| Formula | Space group | Method | Cell volume per atom [A^3/atom] |
|---|---|---|---|
| tetragonal Cu₃SiS₄ | I-42m, #121 | r²SCAN | 17 |